Computed values

Q: What does r²SCAN give for Be3Ni2Co (P-3m1) (spin-orbit: if heavy)?
A: The ρph(300 K) along the best-conducting direction (r2SCAN, SOC-corrected where applicable) is 3.78 μΩ cm, the ratio of worst-direction to best-direction resistivity in r2SCAN, after any SOC correction is 1.82, the ρph(77 K) from Ziman's formula (r2SCAN, with any SOC correction) is 0.32 μΩ cm, the temperature coefficient of the phonon-limited resistivity at 300 K (r2SCAN, with any spin-orbit correction) is 0.451 % per K, the electron transport relaxation time τtr at 300 K (Drude model, r2SCAN, incl. any SOC correction) is 48.5 fs and the ħω_p (r2SCAN, incl. any SOC correction) is 4.76 eV.